Within r2SCAN+U, Mg2Fe2O5 (P21/c) is found to have a unit-cell volume (Z = 2) of 176.2 Å³. tetragonal SbH4I (P4/nmm) was studied in r2SCAN+D3(BJ), where its unit cell volume (12 atoms) equals 207.5 Å³ and its volume per atom equals 17.30 Å³. Within r2SCAN+U, trigonal BaCrV2O8 (P-3m1) is found to have a unit cell volume of 181.2 Å³ and a number of atoms in the cell of 12. Within r²SCAN, rhombohedral RhAgH2 (R-3m) is found to have a volume of the conventional unit cell (hexagonal axes, 12 atoms) of 111.5 Å³ and a volume per atom of 9.290 Å³. tetragonal Fe4PtPd3 (P4/mmm) was studied in PET-OMat-S (machine-learned potential), where its unit cell volume equals 110.7 Å³ and its number of formula units Z equals 1. hexagonal MoReSe4 (P-6m2) was studied in LDA, where its cell volume equals 113.8 Å³ and its number of formula units Z equals 1. Within CHGNet 0.3.0 (machine-learned potential), monoclinic Al12As9SbP2 (Pm) is found to have a unit cell volume (Z = 1) of 561.0 Å³. monoclinic NbAg8Ge7Si8P24 (Cm) was studied in r²SCAN, where its unit-cell volume (Z = 2) equals 1942 Å³ and its volume per atom equals 20.23 Å³. tetragonal Y2HfN3 (I4/mmm) was studied in LDA, where its unit cell volume equals 155.1 Å³ and its number of formula units Z equals 2. cubic potassium auride (KAu) (Fm-3m) was studied in LC-ωPBE, where its unit cell volume (Z = 4) equals 307.8 Å³ and its volume per atom equals 38.47 Å³. MgBeGe2P4 (I-4) was studied in PET-OMAD-S (machine-learned potential), where its conventional cell volume (16 atoms) equals 312.5 Å³. tetragonal Bi2OS2 (P4/nmm) was studied in rVV10, where its unit cell volume equals 227.6 Å³, its number of atoms in the cell equals 10 and its volume per atom equals 22.76 Å³.